{"formula": "AgTl3Cs4Br8", "sg": "No. 166", "xc": "r2SCAN+rVV10", "unit cell volume (hexagonal axes, Z = 3) [Å³]": 1870, "volume per atom [Å³]": 38.96}
{"formula": "BiInY6O2", "sg": "No. 225", "xc": "HSE12s", "conventional cell volume [Å³]": 872.1, "number of atoms in the cell": 40, "volume per atom [Å³]": 21.80}
{"formula": "elpasolite InAgCs2Cl6", "xc": "DFT-PBEsol", "unit cell volume (Z = 4) [Å³]": 1120}
{"formula": "Ga2Ir", "sg": "No. 71", "xc": "DFT-HSE06", "unit cell volume (Z = 2) [Å³]": 102.0}
{"formula": "LuHCl", "sg": "No. 166", "xc": "r2SCAN+rVV10", "unit cell volume (hexagonal axes, Z = 6) [Å³]": 302.8}
{"formula": "Y3GeTe2", "sg": "No. 12", "xc": "DFT-PBEsol", "volume of the conventional unit cell [Å³]": 649.6, "number of formula units Z": 4}
{"formula": "Al2GaCo2", "sg": "No. 156", "xc": "DFT-PBEsol", "conventional cell volume [Å³]": 66.18, "number of formula units Z": 1}
{"formula": "Ag4TeSeS6", "sg": "No. 1", "xc": "PET-MAD-S 1.6 (machine-learned potential)", "cell volume V [Å³]": 280.9, "number of formula units Z": 1}